First-principles data

r2SCAN predicts that V₇Ir₆ (#166) has a volume of the unit cell (hexagonal axes) of 566.3 Å³, a number of atoms in the cell of 39 and a volume per atom of 14.52 Å³.
PBE+D3(BJ) predicts that selenium (#152) has a volume of the unit cell of 73.46 Å³, a number of atoms in the cell of 3 and a volume per atom of 24.49 Å³.